Ta4Nb3 (R-3m) was studied in DFT (r2SCAN), where its DOS at the Fermi level equals 1.24 per eV per atom. AgIn8Y2 (No. 123) was studied in DFT (r2SCAN), where its EFG tensor eigenvalue V_zz for Y equals -0.90 ×10²¹ V/m², its Y quadrupolar asymmetry parameter η_Q equals 0.00, its EFG tensor eigenvalue V_zz for Ag equals 0.97 ×10²¹ V/m² and its Ag quadrupolar asymmetry parameter η_Q equals 0.00. ordered Ga0.25Al0.75P0.5As0.5 (No. 38) (ε_biax = -0.8% in the (010) plane) was studied in PET-OMat-S (machine-learned potential), where its energy relative to the unstrained structure equals 1.314 meV/atom and its average in-plane stress (tensile positive) equals -1.217 GPa. Within DFT (r2SCAN), O6PtSnSr2 (No. 14) (evaluated at temperature T = 300 K) is found to have a cubic-to-harmonic force ratio in percent at classical thermal displacements of 16, a 4ph percentage of the scattering rate of heat-carrying modes of 10 and a tunnelling contribution as a percentage of thermal conductivity of 13.